Simulation summary

[DFT-r2SCAN] BaSr2MgTe4 (space group P-1, triclinic): unit cell volume (Z = 2) = 582.7 Å³
[DFT-r2SCAN] LuAgO2 (space group P63/mmc): volume of the unit cell (8 atoms) = 125.7 Å³
[DFT-HSE06] Zr3InB4 (space group Pmmm): cell volume = 104.2 Å³, number of formula units Z = 1
[DFT-r2SCAN] SrAgSCl (space group P4/nmm, tetragonal): unit cell volume = 184.5 Å³, number of atoms in the cell = 8, volume per atom = 23.06 Å³
[DFT-PBEsol] ZnIrBr6 (space group P3): unit-cell volume (Z = 3) = 616.9 Å³, volume per atom = 25.71 Å³
[DFT-r2SCAN] La2Rh5Cu2In (space group P4/mbm, tetragonal): volume of the unit cell = 347.6 Å³, number of atoms in the cell = 20, volume per atom = 17.38 Å³
[DFT-PBEsol] Na5LiC6 (space group Imm2, orthorhombic): volume of the unit cell = 397.2 Å³, number of atoms in the cell = 24, volume per atom = 16.55 Å³
[DFT (LDA)] Ti2Pd3AlCl2 (space group I-4m2, tetragonal): volume of the unit cell (Z = 2) = 277.6 Å³
[PET-OMat-S (machine-learned potential)] MoC (space group P6_3/mmc, hexagonal): volume of the conventional unit cell = 41.99 Å³, number of atoms in the cell = 4
[DFT-PBEsol] Sc3GaO (space group P6_3/mmc, hexagonal): unit cell volume (10 atoms) = 161.5 Å³
[DFT-r2SCAN] Y5Sn3 (space group P6_3/mcm, hexagonal): volume of the unit cell (Z = 2) = 458.1 Å³
[r2SCAN+rVV10] C3H5N2NaO4S (space group P21/c): conventional cell volume (64 atoms) = 638.1 Å³, volume per atom = 9.970 Å³
[DFT-r2SCAN] CaO2 (space group Immm, orthorhombic): volume of the unit cell = 76.18 Å³, number of formula units Z = 2
[r2SCAN+rVV10] rhombohedral GeSe: unit cell volume (hexagonal axes) = 137.7 Å³, number of atoms in the cell = 6, volume per atom = 22.95 Å³
[DFT-r2SCAN] Mn2Pd4GaSb (space group R-3m, rhombohedral): conventional cell volume (hexagonal axes) = 376.1 Å³, number of formula units Z = 3
[DFT-r2SCAN] Ba3SrMn2O6 (space group C2, monoclinic): unit cell volume (24 atoms) = 399.7 Å³
[DFT-r2SCAN] Ca4CoO6 (space group R-3c, rhombohedral): cell volume (hexagonal axes) = 793.3 Å³, number of formula units Z = 6
[PET-OMAD-S (machine-learned potential)] TiNb2Mo5 (space group I4/mmm, tetragonal): volume of the conventional unit cell (Z = 2) = 252.4 Å³, volume per atom = 15.77 Å³
[DFT-PBEsol] SnGeO4 (space group Cmmm, orthorhombic): unit-cell volume = 129.5 Å³, number of atoms in the cell = 12, volume per atom = 10.79 Å³
[SevenNet-l3i5 (machine-learned potential)] Rb (space group I41/amd): volume of the conventional unit cell = 460.5 Å³, number of atoms in the cell = 4
[r2SCAN+D3(BJ)] C18H10I2O2S2 (space group P2_1/c, monoclinic): unit cell volume (68 atoms) = 868.0 Å³
[PET-OMat-S (machine-learned potential)] ScCo4Si (space group P-6m2, hexagonal): unit-cell volume (Z = 1) = 77.20 Å³, volume per atom = 12.87 Å³
[DFT-r2SCAN] CaAg2SiS4 (space group I222, orthorhombic): volume of the unit cell = 339.8 Å³, number of formula units Z = 2
[DFT-r2SCAN] Ba2NiAlN3 (space group P-1, triclinic): cell volume V (42 atoms) = 800.9 Å³